Simulation summary

## Cs2PtCl6 (110) (Fm-3m)/InP (110) (F-43m) heterointerface
r2SCAN+rVV10 with HSE06 band edges results
valence band discontinuity ΔEv (positive if higher in the film): -1.69 eV
conduction band discontinuity ΔEc (positive if higher in the film): 0.0822 eV

## BaPb(SO4)2 (Pmc2_1, #26)
r²SCAN results
me*: 1.10 m₀

## Lu2Cu2In (P4/mbm, #127), (100) slab, slab thickness = 3.6 Å
PBEsol results
electronic DOS in a window of about ±0.2 eV centered on the Fermi energy: 0.897 states/eV per atom

## Cu2Mn2TeO6 (C2/m, #12)
r²SCAN results
remark: not the ground state
electronic DOS in a window of about ±0.4 eV centered on the Fermi energy: 0.149 states/eV per atom
spin polarisation near the Fermi level: 77.02 %

## TiCo7 (Fm-3m, #225)
r²SCAN results
maximum local moment m_max: 2.05 μ_B
μ_0M_s: 1.36 T
magnitude of the spin polarization at the Fermi level: 71 %
min(E_non-FM) − EFM: 123 meV per magnetic atom

## C13H12Cl2O6Zn (P-1)
r2SCAN+rVV10 results
formation enthalpy: -0.40 eV/atom

## FeCo2 (P-3m1)
r²SCAN results
reflectivity at 450 nm: 49 %
reflectivity at 550 nm: 52 %
reflectivity at 633 nm: 55 %
reflectivity at 650 nm: 55 %

## YAl3C3 (R3m, #160)
r²SCAN results
G: 127 GPa
elastic modulus (E): 302 GPa

## Ag7In (Fm-3m)
PBEsol results
bulk modulus B: 113 GPa

## α-CaF2, Y(Ca)–F(i) pair
PBE0 results
charge-state transition level (0/+1) referenced to the VBM: 1.77 eV

## MgHg2CdTe4 (I-42m, #121), (001) slab
r²SCAN results
γ_surf: 0.14 J m⁻²

## Bi2SiO5 (Cmc21)
r²SCAN results
highest phonon frequency ω_max: 1075 cm-1
zone-center wavenumber νLO of the highest longitudinal mode: 1075 cm-1
average phonon frequency ⟨ω⟩: 367 cm-1
first-moment Debye temperature: 704 K
widest phononic band gap: 182 cm-1
E_ZPE: 68.2 meV atom⁻¹